At the r2SCAN meta-GGA level, monoclinic V₆Rh₅Ir (#12) shows a magnetisation of 0.12 T and a spin polarisation at Fermi level of -2 %.
At the r²SCAN+rVV10 level, LiPuSnCl6 (P-31c) shows a magnetisation of 0.24 T.
At the r2SCAN meta-GGA level, cubic VCrMnRu (#216) shows a magnetisation of 0.44 T and a spin polarisation at Fermi level of 44 %.
At the r²SCAN+U level, tetragonal CoMnCrO₄ (#91) shows a magnetisation of 0.63 T.
At the r2SCAN meta-GGA level, Sc6Zr2Ag (P-62m) shows a magnetisation of 0.077 T and a spin polarisation at Fermi level of 12 %.